Simulation summary

| compound | space group | theory | result |
|---|---|---|---|
| Co$_{10}$Mn$_{4}$VGe$_{5}$ | R-3m | r²SCAN | V 3d contribution to N(E$_{F}$) in states per eV per V atom 0.75; Mn 3d contribution to N(E$_{F}$) in states per eV per Mn atom 0.25; Co 3d contribution to N(E$_{F}$) in states per eV per Co atom 0.23; Ge 4s contribution to N(E$_{F}$) in states per eV per Ge atom 0.020; Ge 4p contribution to N(E$_{F}$) in states per eV per Ge atom 0.14 |
| SrRu2Ge2 | Fddd | r²SCAN | Sr 4d contribution to N(E$_{F}$) in states per eV per Sr atom 0.074; Ru 4d contribution to N(E$_{F}$) in states per eV per Ru atom 0.34; Ge 4s contribution to N(E$_{F}$) in states per eV per Ge atom 0.008; Ge 4p contribution to N(E$_{F}$) in states per eV per Ge atom 0.10 |